Simulation summary

## ZrTi2Fe9 (space group R-3m)
r2SCAN results
E_hull: 25 meV/atom
atomisation energy per atom: 4.89 eV atom⁻¹
density of states at the Fermi energy: 0.37 per eV per atom
unrenormalized Sommerfeld coefficient γ_0: 10.6 mJ/(mol K²)
mass per unit volume: 7.08 g/cm^3

## VNi6Rh2 (space group C2/m)
r2SCAN results
E_hull: 55 meV/atom
atomisation energy per atom: 4.93 eV atom⁻¹
density of states at the Fermi energy: 0.93 per eV per atom
unrenormalized Sommerfeld coefficient γ_0: 19.71 mJ/(mol K²)
mass per unit volume: 9.72 g/cm^3

## Ba5MgAu2 (space group I4/mcm)
r2SCAN results
E_hull: 20 meV/atom
atomisation energy per atom: 2.77 eV atom⁻¹
density of states at the Fermi energy: 0.89 per eV per atom
unrenormalized Sommerfeld coefficient γ_0: 16.80 mJ/(mol K²)
mass per unit volume: 5.39 g/cm^3
formation enthalpy with spin-orbit coupling: -0.429 eV atom⁻¹

## Mg2Co6C (space group Fm-3m)
r2SCAN results
E_hull: 160 meV/atom
atomisation energy per atom: 4.22 eV atom⁻¹
density of states at the Fermi energy: 0.57 per eV per atom
unrenormalized Sommerfeld coefficient γ_0: 12.15 mJ/(mol K²)
mass per unit volume: 6.79 g/cm^3

## Ba2ZnGa2 (space group C2/m)
r2SCAN results
E_hull: 50 meV/atom
atomisation energy per atom: 2.64 eV atom⁻¹
density of states at the Fermi energy: 0.69 per eV per atom
unrenormalized Sommerfeld coefficient γ_0: 8.15 mJ/(mol K²)
mass per unit volume: 5.41 g/cm^3

## Co2Pd2Pt (space group Immm)
r2SCAN results
E_hull: 38 meV/atom
atomisation energy per atom: 4.71 eV atom⁻¹
density of states at the Fermi energy: 0.67 per eV per atom
unrenormalized Sommerfeld coefficient γ_0: 7.90 mJ/(mol K²)
mass per unit volume: 12.78 g/cm^3
formation enthalpy with spin-orbit coupling: -0.038 eV atom⁻¹

## Co2AlSi (space group P4/mmm)
r2SCAN results
E_hull: 0.0 meV/atom
atomisation energy per atom: 4.94 eV atom⁻¹
density of states at the Fermi energy: 0.24 per eV per atom
unrenormalized Sommerfeld coefficient γ_0: 2.28 mJ/(mol K²)
mass per unit volume: 6.59 g/cm^3

## KBi2Cl8 (space group Cmmm)
r2SCAN+rVV10 results
E_hull: 51 meV/atom
atomisation energy per atom: 2.81 eV atom⁻¹
density of states at the Fermi energy: 0.04 per eV per atom
unrenormalized Sommerfeld coefficient γ_0: 1.1 mJ/(mol K²)
mass per unit volume: 4.06 g/cm^3
formation enthalpy with spin-orbit coupling: -1.224 eV atom⁻¹